Computed values

Crystal & Symmetry & Method & Absorptive part of the interband relative permittivity at 3 eV & Absorptive part of the interband relative permittivity at 5 eV \\
\hline
Hf6ZnAl & P4/mmm, #123 & r2SCAN & 14 & 7.9 \\